Simulation summary

We ran HSE06 + SOC on electrons in orthorhombic CsPbBr3 (Pnma) and found that its Seebeck coefficient at 900 K (doping 1e+18 per cm³) is -662 μV/K, its Seebeck coefficient at 900 K (doping 1e+19 per cm³) is -464 μV/K, its Seebeck coefficient at 900 K (doping 1e+20 per cm³) is -267 μV/K and its Seebeck coefficient at 900 K (doping 1e+21 per cm³) is -88 μV/K.